{"formula": "lanthanum nickel palladium silicide (La2NiPdSi4)", "sg": "#38", "xc": "r²SCAN", "E above hull [meV/atom]": 10, "cohesive energy per atom [eV atom⁻¹]": 5.27, "electronic DOS g(EF) [per eV per atom]": 0.41, "band-structure Sommerfeld coefficient γ_band [mJ/(mol K²)]": 7.68, "ρ [g/cm3]": 6.12}